Calculated properties

## rhombohedral Zn₂P₂Se₆ in R3̄
GW (G₀W₀@r2SCAN) results
calculated band gap E_g: 2.45 eV